Simulation summary

Crystal  Space group  Method  Constant-volume temperature coefficient of the bandgap at 300 K [meV/K]  Zero-point vibrational correction to the bandgap without lattice expansion [meV]  Fixed-lattice el-ph ΔEg(300 K) including ZPR [meV]
orthorhombic BaSrZnP2  Cmc21, No. 36  DFT-r2SCAN  -0.17  -64  -96
olivine Mg2SiO4  -  DFT-r2SCAN  -0.66  -634  -722